HSEsol predicts that RbCdBr3 (Pnma, #62) has a net magnetic moment μ of 0.0 μB per atom.
r2SCAN+U gives Mn2FeF6 (P42/mnm, #136) a maximum local magnetic moment of 4.24 μB, a magnetization of 0.00 T and an E(lowest non-FM order) − E(FM) of -20 meV per magnetic atom.
PET-OMAD-S (machine-learned potential) gives delafossite CuAlO2 (R-3m, #166) a G_Hill of 76.56 GPa, a VRH Young's modulus of 201.1 GPa, a polycrystalline Poisson's ratio ν (Hill average) of 0.314, a longitudinal sound velocity vl (polycrystalline) of 7.414 km/s, a vt (polycrystal) of 3.864 km/s and a θD^el of 599.1 K.
r2SCAN, from the optical spectrum predicts that ScZrP (Pnma, #62) has a ħω_p (Drude) of 2.52 eV.